{"compound": "triclinic RbSiSe3", "space_group": "#2", "method": "r2SCAN+rVV10", "E_form [eV/atom]": -0.84}
{"compound": "monoclinic La4Al2O9", "space_group": "#14", "method": "r²SCAN", "conduction-band effective mass at 15° from the normal to the (001) plane [m₀]": 0.61, "electron effective mass along b [m₀]": 0.65, "effective mass mn* for electrons 15° away from the a axis [m₀]": 0.66}
{"compound": "orthorhombic TiTaNi2Al4", "space_group": "#25", "method": "PBEsol+DMFT", "highest long-lived on-site d-electron moment in the paramagnetic (PM) phase [Bohr magnetons]": 0.229, "largest instantaneous d-shell magnetic moment [Bohr magnetons]": 1.637, "quasiparticle mass enhancement factor m*/mb": 1.173}
{"compound": "monoclinic Ta2O5", "space_group": "#5", "method": "r²SCAN", "effective mass of holes at 4° to the bc-plane normal [m₀]": 0.46, "hole band mass in a direction inclined at 4° to [001] [m₀]": 2.4, "hole effective mass along b [m₀]": 4.4}
{"compound": "orthorhombic Y5ScRh3Pd3", "space_group": "#44", "method": "r²SCAN", "a [Å]": 4.846, "cell parameter along the b axis [Å]": 14.59, "c [Å]": 6.817, "calculated density [g/cm3]": 7.702, "average nearest-neighbour interatomic distance [Å]": 2.909}
{"compound": "Ca2VN3", "space_group": "C2/c", "system": "at 300 K", "method": "r²SCAN", "lattice thermal conductivity along the a axis [W/mK]": 3.5, "κph ∥ b [W/mK]": 3.2, "lattice part of the thermal conductivity along c [W/mK]": 3.3}
{"compound": "I4/mmm In(101) on P63/mmc AgAlO2(10-10)", "method": "r2SCAN+rVV10 with HSE06 band edges", "remark": "this method failed a lab check: a barrier's change between two metals on one substrate", "φBn [eV]": 0.730, "φBp [eV]": 2.15}
{"compound": "tetragonal In2TeS4", "space_group": "#87", "method": "r²SCAN", "E_form [eV/atom]": -0.50}
{"compound": "monoclinic SrLaPt2", "space_group": "#11", "method": "r²SCAN", "elastic stiffness C44 [GPa]": 34.0, "elastic stiffness C55 [GPa]": 24.9, "elastic stiffness C66 [GPa]": 34.0, "elastic stiffness C15 [GPa]": 2.8, "elastic stiffness C25 [GPa]": -0.2, "elastic stiffness C35 [GPa]": -2.7}
{"compound": "triclinic BaCaP2As2", "space_group": "#2", "method": "r²SCAN", "vL (polycrystal) [km s⁻¹]": 4.303, "aggregate shear-wave velocity VS [km s⁻¹]": 2.389, "elastic Debye temperature θD [K]": 270.2}
{"compound": "monoclinic Nb2PdS6", "space_group": "#12", "system": "electron transport", "method": "HSE06 with spin–orbit coupling", "absolute Seebeck coefficient S(T = 900 K) at doping level N = 1e+18 cm⁻³ [μV/K]": 1, "absolute Seebeck coefficient S(T = 900 K) at doping level N = 1e+19 cm⁻³ [μV/K]": -3, "absolute Seebeck coefficient S(T = 900 K) at doping level N = 1e+20 cm⁻³ [μV/K]": -43, "absolute Seebeck coefficient S(T = 900 K) at doping level N = 1e+21 cm⁻³ [μV/K]": -81}
{"compound": "rhombohedral La2MnIr3", "space_group": "#166", "method": "r²SCAN", "magnetization M [μB per atom]": 0.00}
{"compound": "tetragonal Y2Pd4InSi3", "space_group": "#115", "method": "r²SCAN", "elastic shear modulus [GPa]": 41.2, "Young's modulus E [GPa]": 112, "Poisson's ratio": 0.36, "calculated density [g/cm3]": 7.36, "bulk modulus B [GPa]": 130, "elastic anisotropy index Aᵁ": 0.70}
{"compound": "P21212 Pd7Se4(110) covered by Im-3m Ta(110)", "method": "r2SCAN+rVV10", "separation work [J m⁻²]": 4.01, "shortest interatomic distance across the interface [Å]": 2.63, "work function difference (film minus the substrate) [eV]": -0.0684}
{"compound": "cubic Ca2Ir2O7", "space_group": "#227", "method": "HSE", "maximum absolute local magnetic moment on Ir (atomic-sphere integration) [Bohr magnetons]": 0.79}
{"compound": "Pd", "method": "r²SCAN", "mean force-constant self-term for Pd [N/m]": 135}